## MoPdPt (No. 62)
r²SCAN results
E_hull: 3 meV atom⁻¹
cohesive energy (E_coh): 5.39 eV/atom
N(EF): 0.65 per eV per atom
unrenormalised electronic heat capacity coefficient: 4.59 mJ/(mol K²)
density ρ: 14.71 g/cm3
formation energy with SOC: -0.247 eV/atom

## Ca2Zn4GeSi3 (No. 115)
r²SCAN results
E_hull: 55 meV atom⁻¹
cohesive energy (E_coh): 3.11 eV/atom
N(EF): 0.17 per eV per atom
unrenormalised electronic heat capacity coefficient: 4.0 mJ/(mol K²)
density ρ: 4.54 g/cm3

## Nb6PdAu (No. 200)
r²SCAN results
E_hull: 18 meV atom⁻¹
cohesive energy (E_coh): 5.91 eV/atom
N(EF): 1.39 per eV per atom
unrenormalised electronic heat capacity coefficient: 26.24 mJ/(mol K²)
density ρ: 10.19 g/cm3
formation energy with SOC: -0.162 eV/atom

## TaNiPdPt (No. 119)
r²SCAN results
E_hull: 26 meV atom⁻¹
cohesive energy (E_coh): 6.15 eV/atom
N(EF): 0.37 per eV per atom
unrenormalised electronic heat capacity coefficient: 3.48 mJ/(mol K²)
density ρ: 15.67 g/cm3
formation energy with SOC: -0.550 eV/atom

## RuGa (No. 12)
r²SCAN results
E_hull: 67 meV atom⁻¹
cohesive energy (E_coh): 4.83 eV/atom
N(EF): 0.37 per eV per atom
unrenormalised electronic heat capacity coefficient: 1.72 mJ/(mol K²)
density ρ: 10.24 g/cm3

## Ti2Pd9Te (No. 123)
r²SCAN results
E_hull: 31 meV atom⁻¹
cohesive energy (E_coh): 4.56 eV/atom
N(EF): 0.50 per eV per atom
unrenormalised electronic heat capacity coefficient: 14.0 mJ/(mol K²)
density ρ: 10.54 g/cm3
formation energy with SOC: -0.506 eV/atom

## Ni4Au2Si7 (No. 12)
r²SCAN results
E_hull: 0.0 meV atom⁻¹
cohesive energy (E_coh): 4.81 eV/atom
N(EF): 0.14 per eV per atom
unrenormalised electronic heat capacity coefficient: 4.3 mJ/(mol K²)
density ρ: 7.65 g/cm3
formation energy with SOC: -0.339 eV/atom

## Ba6GaGe2 (Immm)
r²SCAN results
E_hull: 86 meV atom⁻¹
cohesive energy (E_coh): 2.99 eV/atom
N(EF): 0.72 per eV per atom
unrenormalised electronic heat capacity coefficient: 15.30 mJ/(mol K²)
density ρ: 4.55 g/cm3

## AgBiSn2Se4 (No. 10)
r2SCAN+rVV10 results
E_hull: 49 meV atom⁻¹
cohesive energy (E_coh): 3.29 eV/atom
N(EF): 0.08 per eV per atom
unrenormalised electronic heat capacity coefficient: 1.60 mJ/(mol K²)
density ρ: 7.06 g/cm3
formation energy with SOC: -0.334 eV/atom

## Y4Ru3Ga (No. 123)
r²SCAN results
E_hull: 46 meV atom⁻¹
cohesive energy (E_coh): 5.18 eV/atom
N(EF): 0.57 per eV per atom
unrenormalised electronic heat capacity coefficient: 10.72 mJ/(mol K²)
density ρ: 7.44 g/cm3

## K3FeTa2O9 (No. 164)
r2SCAN+U results
E_hull: 127 meV atom⁻¹
N(EF): 0.31 per eV per atom
unrenormalised electronic heat capacity coefficient: 11.1 mJ/(mol K²)
density ρ: 5.85 g/cm3
formation energy with SOC: -2.371 eV/atom

## Rh7Pt3 (C2/m)
r²SCAN results
E_hull: 3 meV atom⁻¹
cohesive energy (E_coh): 5.53 eV/atom
N(EF): 1.50 per eV per atom
unrenormalised electronic heat capacity coefficient: 35.4 mJ/(mol K²)
density ρ: 15.29 g/cm3
formation energy with SOC: -0.028 eV/atom

## La2ScAu2 (No. 127)
r²SCAN results
E_hull: 89 meV atom⁻¹
cohesive energy (E_coh): 4.43 eV/atom
N(EF): 1.12 per eV per atom
unrenormalised electronic heat capacity coefficient: 13.15 mJ/(mol K²)
density ρ: 8.82 g/cm3
formation energy with SOC: -0.713 eV/atom

## Sr3Ni2Ge3 (No. 63)
r²SCAN results
E_hull: 113 meV atom⁻¹
cohesive energy (E_coh): 3.77 eV/atom
N(EF): 0.72 per eV per atom
unrenormalised electronic heat capacity coefficient: 13.60 mJ/(mol K²)
density ρ: 5.38 g/cm3

## Y3Nb3Ru10B4 (No. 38)
r²SCAN results
E_hull: 0.0 meV atom⁻¹
cohesive energy (E_coh): 6.49 eV/atom
N(EF): 0.52 per eV per atom
unrenormalised electronic heat capacity coefficient: 24.6 mJ/(mol K²)
density ρ: 9.38 g/cm3

## SmCuPb (No. 194)
r²SCAN results
remark: 4f levels left out
E_hull: 70 meV atom⁻¹
N(EF): 0.27 per eV per atom
unrenormalised electronic heat capacity coefficient: 1.89 mJ/(mol K²)
density ρ: 9.89 g/cm3
formation energy with SOC: -0.491 eV/atom

## BaMg2Pt (No. 63)
r²SCAN results
E_hull: 0.0 meV atom⁻¹
cohesive energy (E_coh): 3.40 eV/atom
N(EF): 0.55 per eV per atom
unrenormalised electronic heat capacity coefficient: 5.12 mJ/(mol K²)
density ρ: 5.89 g/cm3
formation energy with SOC: -0.598 eV/atom

## Ni4Cu3 (No. 139)
r²SCAN results
E_hull: 36 meV atom⁻¹
cohesive energy (E_coh): 4.29 eV/atom
N(EF): 0.68 per eV per atom
unrenormalised electronic heat capacity coefficient: 11.20 mJ/(mol K²)
density ρ: 9.26 g/cm3

## NiGeAsO6 (No. 163)
r2SCAN+U results
E_hull: 121 meV atom⁻¹
N(EF): 0.30 per eV per atom
unrenormalised electronic heat capacity coefficient: 6.39 mJ/(mol K²)
density ρ: 5.76 g/cm3

## Ca2CuRuO6 (No. 5)
r2SCAN+U results
E_hull: 56 meV atom⁻¹
N(EF): 0.08 per eV per atom
unrenormalised electronic heat capacity coefficient: 1.8 mJ/(mol K²)
density ρ: 5.06 g/cm3

## Ti2InGa (No. 123)
r²SCAN results
E_hull: 64 meV atom⁻¹
cohesive energy (E_coh): 4.01 eV/atom
N(EF): 0.63 per eV per atom
unrenormalised electronic heat capacity coefficient: 6.00 mJ/(mol K²)
density ρ: 6.76 g/cm3

## wurtzite mercury telluride (HgTe)
r2SCAN+rVV10 results
E_hull: 8 meV atom⁻¹
cohesive energy (E_coh): 1.78 eV/atom
N(EF): 0.004 per eV per atom
unrenormalised electronic heat capacity coefficient: 0.02 mJ/(mol K²)
density ρ: 7.84 g/cm3
formation energy with SOC: -0.170 eV/atom
measured: HgTe (F-43m): cohesive energy 1.6 eV per atom (298 K), density 8.17 g/cm³, formation enthalpy -33.9 kJ/mol (298 K)

## BaAuZn2 (No. 63)
r²SCAN results
E_hull: 58 meV atom⁻¹
cohesive energy (E_coh): 2.53 eV/atom
N(EF): 0.51 per eV per atom
unrenormalised electronic heat capacity coefficient: 4.80 mJ/(mol K²)
density ρ: 7.82 g/cm3
formation energy with SOC: -0.443 eV/atom

## LaMg2Pt (No. 63)
r²SCAN results
E_hull: 0.0 meV atom⁻¹
cohesive energy (E_coh): 4.01 eV/atom
N(EF): 0.52 per eV per atom
unrenormalised electronic heat capacity coefficient: 4.88 mJ/(mol K²)
density ρ: 6.77 g/cm3
formation energy with SOC: -0.738 eV/atom

## LaMn4Si2 (P42/mnm)
r²SCAN results
E_hull: 8 meV atom⁻¹
cohesive energy (E_coh): 4.18 eV/atom
N(EF): 0.42 per eV per atom
unrenormalised electronic heat capacity coefficient: 7.00 mJ/(mol K²)
density ρ: 5.66 g/cm3

## Mg4ZnGa2 (No. 63)
r²SCAN results
E_hull: 98 meV atom⁻¹
cohesive energy (E_coh): 2.06 eV/atom
N(EF): 0.31 per eV per atom
unrenormalised electronic heat capacity coefficient: 5.11 mJ/(mol K²)
density ρ: 3.66 g/cm3

## SbAs3 (No. 160)
r2SCAN+rVV10 results
E_hull: 24 meV atom⁻¹
cohesive energy (E_coh): 2.98 eV/atom
N(EF): 0.09 per eV per atom
unrenormalised electronic heat capacity coefficient: 0.84 mJ/(mol K²)
density ρ: 6.03 g/cm3
formation energy with SOC: 0.019 eV/atom

## Ce4RhBr5 (C2/m)
r2SCAN+U results
E_hull: 29 meV atom⁻¹
N(EF): 0.31 per eV per atom
unrenormalised electronic heat capacity coefficient: 7.4 mJ/(mol K²)
density ρ: 5.48 g/cm3

## Co24Pt5 (No. 217)
r²SCAN results
E_hull: 43 meV atom⁻¹
cohesive energy (E_coh): 4.93 eV/atom
N(EF): 0.87 per eV per atom
unrenormalised electronic heat capacity coefficient: 59.2 mJ/(mol K²)
density ρ: 11.76 g/cm3
formation energy with SOC: -0.034 eV/atom

## PaFe3B (Pm-3m)
r²SCAN results
E_hull: 127 meV atom⁻¹
cohesive energy (E_coh): 5.40 eV/atom
N(EF): 0.28 per eV per atom
unrenormalised electronic heat capacity coefficient: 3.30 mJ/(mol K²)
density ρ: 11.03 g/cm3
formation energy with SOC: -0.116 eV/atom

## LaScMgGe2 (I-4m2)
r²SCAN results
E_hull: 39 meV atom⁻¹
cohesive energy (E_coh): 4.27 eV/atom
N(EF): 0.29 per eV per atom
unrenormalised electronic heat capacity coefficient: 3.40 mJ/(mol K²)
density ρ: 5.13 g/cm3

## Ti5NbCo6 (Immm)
r²SCAN results
E_hull: 11 meV atom⁻¹
cohesive energy (E_coh): 5.20 eV/atom
N(EF): 0.68 per eV per atom
unrenormalised electronic heat capacity coefficient: 19.2 mJ/(mol K²)
density ρ: 7.00 g/cm3